{"compound": "HfCo2Cu", "space_group": "P4/mmm", "method": "BEEF-vdW", "near-Fermi-level density of states (DOS, window half-width ≈ 0.2 eV) [states/eV per atom]": 0.845, "⟨vF⟩ [10⁵ m/s]": 1.987, "spin polarisation of the electronic states near the Fermi level [%]": -79.91, "largest on-site spin moment [μB]": 0.491}
{"compound": "NpFeZn₂O₆", "space_group": "P1̄", "method": "r²SCAN+U", "nearest-neighbour Zn–O distance [Å]": 1.95, "nearest-neighbour Fe–O distance [Å]": 2.04, "nearest-neighbour Np–O distance [Å]": 2.05}